{"compound": "molybdenum (Mo)", "method": "DFT-LDA", "unit cell volume (2 atoms) [Å³]": 30.34}
{"compound": "FeMn", "space_group": "Pm-3m", "method": "MACE-MPA-0 (machine-learned potential)", "cell volume [Å³]": 22.19, "number of formula units Z": 1, "volume per atom [Å³]": 11.09}
{"compound": "Cr₂TiN₂", "space_group": "C2/m", "method": "DFT (r2SCAN)", "unit cell volume (Z = 2) [Å³]": 103.3}
{"compound": "Zr₂Ru₃PdSi₃", "space_group": "Amm2", "method": "MACE-MPA-0 (machine-learned potential)", "unit cell volume (18 atoms) [Å³]": 276.7}
{"compound": "GaBN₂", "space_group": "R3m", "method": "MS2", "unit cell volume (hexagonal axes) [Å³]": 105.7, "number of atoms in the cell": 12, "volume per atom [Å³]": 8.811}
{"compound": "Re₄SeTe₇", "space_group": "P3m1", "method": "rev-vdW-DF2", "conventional cell volume [Å³]": 303.5, "number of atoms in the cell": 12, "volume per atom [Å³]": 25.29}
{"compound": "Pd₃AuIn", "space_group": "C2/c", "method": "MACE-MPA-0 (machine-learned potential)", "conventional cell volume (Z = 4) [Å³]": 335.8}
{"compound": "NbW₂AgAl₅", "space_group": "C2", "method": "DFT (PBEsol)", "remark": "doubtful: it relaxed to a cell whose proportions differ from the given one's by over 8%", "volume of the conventional unit cell (18 atoms) [Å³]": 284.7}